Computed values

We ran r2SCAN on Ca2Pd3 (space group Immm) and found that its Ca 3d partial density of states at the Fermi level per eV per Ca atom is 0.20 and its Pd 4d partial density of states at the Fermi level per eV per Pd atom is 0.17.

When HfZrAu (space group I4mm) is calculated with r2SCAN, the Hf 5d partial density of states at the Fermi level per eV per Hf atom is 0.24, the Zr 4d partial density of states at the Fermi level per eV per Zr atom is 0.35 and the Au 5d partial density of states at the Fermi level per eV per Au atom is 0.045.

When Al<sub>4</sub>Ni<sub>2</sub>ScCa (space group Amm2, No. 38) is calculated with r2SCAN, the Ca 3d partial density of states at the Fermi level per eV per Ca atom is 0.39, the Sc 3d partial density of states at the Fermi level per eV per Sc atom is 0.91, the Ni 3d partial density of states at the Fermi level per eV per Ni atom is 0.29 and the Al 3p partial density of states at the Fermi level per eV per Al atom is 0.38.

We ran r2SCAN on V6PtGa (space group Pm-3) and found that its V 3d partial density of states at the Fermi level per eV per V atom is 1.01, its Pt 5d partial density of states at the Fermi level per eV per Pt atom is 0.26, its Ga 4s partial density of states at the Fermi level per eV per Ga atom is 0.026 and its Ga 4p partial density of states at the Fermi level per eV per Ga atom is 0.19.

When Ca4AgAu2 (space group Cm) is calculated with r2SCAN, the Ca 3d partial density of states at the Fermi level per eV per Ca atom is 0.48, the Ag 4d partial density of states at the Fermi level per eV per Ag atom is 0.022 and the Au 5d partial density of states at the Fermi level per eV per Au atom is 0.033.

When PdYb<sub>2</sub>Ge<sub>6</sub> (space group Amm2, No. 38) is calculated with r2SCAN, the Yb 5d partial density of states at the Fermi level per eV per Yb atom is 0.35, the Yb 4f partial density of states at the Fermi level per eV per Yb atom is 1.38, the Pd 4d partial density of states at the Fermi level per eV per Pd atom is 0.20, the Ge 4s partial density of states at the Fermi level per eV per Ge atom is 0.026 and the Ge 4p partial density of states at the Fermi level per eV per Ge atom is 0.29.

When Ti<sub>2</sub>NH (space group P3m1, No. 156) is calculated with r2SCAN, the Ti 3d partial density of states at the Fermi level per eV per Ti atom is 0.48, the N 2p partial density of states at the Fermi level per eV per N atom is 0.029 and the H 1s partial density of states at the Fermi level per eV per H atom is 0.002.

When YCa<sub>2</sub>SrS<sub>4</sub> (space group P2/m, No. 10) is calculated with r2SCAN, the Sr 4d partial density of states at the Fermi level per eV per Sr atom is 0.26, the Ca 3d partial density of states at the Fermi level per eV per Ca atom is 0.25, the Y 4d partial density of states at the Fermi level per eV per Y atom is 0.86 and the S 3p partial density of states at the Fermi level per eV per S atom is 0.034.

We ran r2SCAN on Sr2Zn4InSi3 (space group P-4m2) and found that its Sr 4d partial density of states at the Fermi level per eV per Sr atom is 0.23, its Zn 3d partial density of states at the Fermi level per eV per Zn atom is 0.011, its In 5s partial density of states at the Fermi level per eV per In atom is 0.091, its In 5p partial density of states at the Fermi level per eV per In atom is 0.30 and its Si 3p partial density of states at the Fermi level per eV per Si atom is 0.28.

We ran r2SCAN on Zn<sub>2</sub>CoLa<sub>6</sub> (space group P-62m, No. 189) and found that its La 5d partial density of states at the Fermi level per eV per La atom is 1.21, its La 4f partial density of states at the Fermi level per eV per La atom is 0.12, its Co 3d partial density of states at the Fermi level per eV per Co atom is 0.82 and its Zn 3d partial density of states at the Fermi level per eV per Zn atom is 0.012.

When Pt<sub>3</sub>IrRh<sub>12</sub> (space group P4/mmm, No. 123) is calculated with r2SCAN, the Rh 4d partial density of states at the Fermi level per eV per Rh atom is 1.38, the Ir 5d partial density of states at the Fermi level per eV per Ir atom is 1.04 and the Pt 5d partial density of states at the Fermi level per eV per Pt atom is 1.03.

We ran r2SCAN on AlNi<sub>2</sub>P (space group P2<sub>1</sub>/c, No. 14) and found that its Ni 3d partial density of states at the Fermi level per eV per Ni atom is 0.31, its Al 3p partial density of states at the Fermi level per eV per Al atom is 0.13 and its P 3p partial density of states at the Fermi level per eV per P atom is 0.23.

When AgPd (space group C2/m, No. 12) is calculated with r2SCAN, the Pd 4d partial density of states at the Fermi level per eV per Pd atom is 0.45 and the Ag 4d partial density of states at the Fermi level per eV per Ag atom is 0.044.

We ran r2SCAN on Y4MgSn4 (space group Pnma) and found that its Y 4d partial density of states at the Fermi level per eV per Y atom is 0.81, its Sn 5s partial density of states at the Fermi level per eV per Sn atom is 0.015 and its Sn 5p partial density of states at the Fermi level per eV per Sn atom is 0.24.

We ran r2SCAN on IrMn<sub>2</sub>Si (space group I-4m2, No. 119) and found that its Mn 3d partial density of states at the Fermi level per eV per Mn atom is 0.56, its Ir 5d partial density of states at the Fermi level per eV per Ir atom is 0.30 and its Si 3p partial density of states at the Fermi level per eV per Si atom is 0.22.

We ran r2SCAN on Zn<sub>2</sub>Pt<sub>2</sub>CaBa (space group P-3m1, No. 164) and found that its Ba 5d partial density of states at the Fermi level per eV per Ba atom is 0.39, its Ca 3d partial density of states at the Fermi level per eV per Ca atom is 0.25, its Pt 5d partial density of states at the Fermi level per eV per Pt atom is 0.14 and its Zn 3d partial density of states at the Fermi level per eV per Zn atom is 0.006.

We ran r2SCAN+rVV10 on ZrY<sub>2</sub>Sb<sub>3</sub> (space group I4/mmm, No. 139) and found that its Y 4d partial density of states at the Fermi level per eV per Y atom is 0.31, its Zr 4d partial density of states at the Fermi level per eV per Zr atom is 0.94, its Sb 5s partial density of states at the Fermi level per eV per Sb atom is 0.005 and its Sb 5p partial density of states at the Fermi level per eV per Sb atom is 0.11.

We ran r2SCAN on Na3Ba7Pd2 (space group Cmmm) and found that its Ba 5d partial density of states at the Fermi level per eV per Ba atom is 0.85 and its Pd 4d partial density of states at the Fermi level per eV per Pd atom is 0.043.

When La2RuGa2 (space group C2/m) is calculated with r2SCAN, the La 5d partial density of states at the Fermi level per eV per La atom is 0.49, the La 4f partial density of states at the Fermi level per eV per La atom is 0.066, the Ru 4d partial density of states at the Fermi level per eV per Ru atom is 0.41, the Ga 4s partial density of states at the Fermi level per eV per Ga atom is 0.023 and the Ga 4p partial density of states at the Fermi level per eV per Ga atom is 0.27.

When Zn<sub>2</sub>PtCo (space group P4/mmm, No. 123) is calculated with r2SCAN, the Co 3d partial density of states at the Fermi level per eV per Co atom is 0.40, the Pt 5d partial density of states at the Fermi level per eV per Pt atom is 0.19 and the Zn 3d partial density of states at the Fermi level per eV per Zn atom is 0.009.

When Ga<sub>3</sub>Zn<sub>4</sub>RhLa<sub>2</sub> (space group P-4m2, No. 115) is calculated with r2SCAN, the La 5d partial density of states at the Fermi level per eV per La atom is 0.64, the La 4f partial density of states at the Fermi level per eV per La atom is 0.085, the Rh 4d partial density of states at the Fermi level per eV per Rh atom is 0.71, the Zn 3d partial density of states at the Fermi level per eV per Zn atom is 0.014, the Ga 4s partial density of states at the Fermi level per eV per Ga atom is 0.037 and the Ga 4p partial density of states at the Fermi level per eV per Ga atom is 0.39.

When PtPd<sub>4</sub>FeP (space group P4/mmm, No. 123) is calculated with r2SCAN, the Fe 3d partial density of states at the Fermi level per eV per Fe atom is 0.63, the Pd 4d partial density of states at the Fermi level per eV per Pd atom is 0.12, the Pt 5d partial density of states at the Fermi level per eV per Pt atom is 0.21 and the P 3p partial density of states at the Fermi level per eV per P atom is 0.18.

When Ga<sub>2</sub>ZrHf (space group I4<sub>1</sub>md, No. 109) is calculated with r2SCAN, the Hf 5d partial density of states at the Fermi level per eV per Hf atom is 0.71, the Zr 4d partial density of states at the Fermi level per eV per Zr atom is 0.76, the Ga 4s partial density of states at the Fermi level per eV per Ga atom is 0.003 and the Ga 4p partial density of states at the Fermi level per eV per Ga atom is 0.095.

We ran r2SCAN on Sn<sub>4</sub>Ag<sub>3</sub> (space group C2/m, No. 12) and found that its Ag 4d partial density of states at the Fermi level per eV per Ag atom is 0.072, its Sn 5s partial density of states at the Fermi level per eV per Sn atom is 0.092 and its Sn 5p partial density of states at the Fermi level per eV per Sn atom is 0.51.